Calculated properties

MnCoGe (manganese cobalt germanide) (space group P3m1), (10-12) slab, top layer Ge, then Co and 2 Mn by r2SCAN meta-GGA → workfunction 4.4 eV
intermetallic Fe3Pd4 (space group C2/m) by PBEsol+SOC → DOS within ~0.2 eV of EF 0.851 states/eV per atom, maximum site-projected spin moment 2.981 Bohr magnetons, largest magnitude of the atomic orbital moment μL 0.059 Bohr magnetons
C14H26CuO20S2 (space group P-1) by r²SCAN+rVV10 → absolute value of the nuclear quadrupole coupling constant of sulfur 4.35 MHz, position of the highest-frequency peak in the sulfur NQR spectrum 2.18 MHz
MgZnSSe (space group Pmm2), biaxial ε∥ = +1%, (001) plane by r2SCAN meta-GGA → atomic volume 23 A^3/atom
LaMn3Rh4O12 (lanthanum manganese rhodium oxide) (space group Im-3) by r²SCAN+U → first-neighbor distance r(Mn–O) 1.92 Å, first-neighbor distance r(Rh–O) 2.03 Å, first-neighbor distance r(La–O) 2.69 Å
a-Ni0.63Al0.29Ta0.08 by r2SCAN meta-GGA (remark: a learned potential made the glass; some cells are partly ordered) → phonon heat capacity Cv(500 K) in the harmonic approximation 0.405 J/g·K, phonon heat capacity Cv(600 K) in the harmonic approximation 0.410 J/g·K
Ti3C2Cl2 (space group R-3m) by r2SCAN meta-GGA → net magnetization 0.0 μB/atom
intermetallic Rh2AgSn (space group Fm-3m) by r2SCAN meta-GGA → g(EF) 0.40 per eV per atom
intermetallic Mn2RhIr (space group I4/mmm) by r2SCAN meta-GGA → atomic volume 14 A^3/atom
intermetallic TiNb2Mn3 (space group P4/mmm) by optB88-vdW (remark: doubtful: it includes the strain energy of another functional's geometry) → E_form -0.2 eV per atom
EuPtGe3 (space group I4mm) by r2SCAN meta-GGA → ρλ figure of merit along the worst transport axis 33.0 ×10⁻¹⁶ Ω m²
YbI2 (space group P-3m1) by r²SCAN+rVV10 → F_vib(50 K) 12 meV per atom, F_vib(100 K) 2 meV per atom, F_vib(200 K) -34 meV per atom, F_vib(298 K) -82 meV per atom, F_vib(600 K) -274 meV per atom, F_vib(1000 K) -590 meV per atom
double perovskite Sr2IrCuO6, (100) slab, d_slab = 5.3 Å by r2SCAN meta-GGA (remark: not the ground state) → surface electron affinity 4.9 eV
Sr2Zn2Sb2O (space group P63/mmc), n-type conduction by r²SCAN with spin–orbit coupling (remark: The undoped crystal's own electrons and holes change the coefficient by 10 μV/K or more up to 10¹⁸ per cm³ at 900 K, and the second set's often at heavier doping and lower temperature too. Those values hang on the gap, and on giving electrons and holes the same relaxation time. r2SCAN usually makes a gap too narrow. HSE06 gives these bands a gap of 0.94 eV) → thermoelectric power (TEP) at 900 K with doping of 1e+18 per cubic centimetre -419 μV K⁻¹, thermoelectric power (TEP) at 900 K with doping of 1e+19 per cubic centimetre -422 μV K⁻¹, thermoelectric power (TEP) at 900 K with doping of 1e+20 per cubic centimetre -233 μV K⁻¹, thermoelectric power (TEP) at 900 K with doping of 1e+21 per cubic centimetre -79 μV K⁻¹
Zn2Ga2S5 (zinc gallium sulfide) (space group P1) by r2SCAN meta-GGA → density 3.82 g/cc, cohesive energy per atom 3.48 eV per atom
intermetallic Ca2ScPd9 (space group P4/mmm) by r2SCAN meta-GGA → CIELAB lightness L* 77, CIELAB a* 2, colour coordinate b* -2, C* 3
Hg3VSe2F6 (space group C2/m) by r²SCAN+U+rVV10 → per-atom electron population of the occupied Hg(5d) states 9.9, band center ε_5d − E_VBM of occupied Hg states -6.27 eV, per-atom electron population of the occupied V(3d) states 2.7, band center ε_3d − E_VBM of occupied V states -4.00 eV, per-atom electron population of the occupied Se(4p) states 4.6, band center ε_4p − E_VBM of occupied Se states -2.79 eV
FeCo4Ga3 (space group P4/mmm) by PBEsol+DMFT → maximum PM-phase persistent d-shell moment 2.555 Bohr magnetons, largest instantaneous d-shell magnetic moment 2.771 Bohr magnetons
Rb3SbS3 (space group P213) by r²SCAN+rVV10 → band gap pressure coefficient 14.2 meV/GPa, calculated band-gap deformation potential dE_g/d ln V -0.24 eV, calculated volume deformation potential of the minimum direct band gap -0.33 eV, bulk modulus B 17.2 GPa
K4LaAc3Te8 (potassium lanthanum actinium telluride) (space group R-3m) by r²SCAN+rVV10 → E_hull 2 meV per atom, cohesive energy per atom 4.22 eV per atom, density 5.16 g/cc, energy of formation including the spin-orbit interaction -1.748 eV per atom
BaCu5GaP2 (barium copper gallium phosphide) (space group P4/mmm) by r2SCAN meta-GGA → ħω_p (intraband, unscreened) 4.52 eV, minimum unscreened ħω_p over polarizations 3.47 eV, lowest volume plasmon energy Ep 13.03 eV, solar absorptance αs (opaque) 51 %, T_lum (film thickness 10 nm) 40 %, hyperbolic spectral bandwidth Δ(ħω) 0.00 eV
Mg3FeO4 (space group C2/m) by r²SCAN+U → hole effective mass along b 10 mₑ, hole eff. mass (a direction) 22 mₑ
Sr3WN3 (strontium tungsten nitride) (space group Cmcm) by HSE06 hybrid DFT → calculated E_gap 0.0 eV
C6Cl2N2S4 (space group P21/c) by HLE16 → calculated lowest direct bandgap 1.171 eV